{"formula": "trigonal Li5Ag4GeSb2", "sg": "P3m1, trigonal", "xc": "DFT-r2SCAN", "unit cell volume [Å³]": 208.7, "number of formula units Z": 1}
{"formula": "orthorhombic CoPt2Ni", "sg": "Pmmm, orthorhombic", "xc": "DFT-PBE", "unit cell volume [Å³]": 53.75, "number of atoms in the cell": 4}